{"formula": "NaZn(OH)₃", "sg": "No. 106", "xc": "hybrid DFT (HSE06)", "calculated electronic band gap [eV]": 5.26}
{"formula": "ZnIn2Se3S", "sg": "P1", "xc": "r2SCAN+rVV10", "DOS-weighted average of E − E_VBM over occupied Se 4p states [eV]": -2.16, "S 3p PDOS per atom integrated over occupied states": 4.8, "DOS-weighted average of E − E_VBM over occupied S 3p states [eV]": -2.49}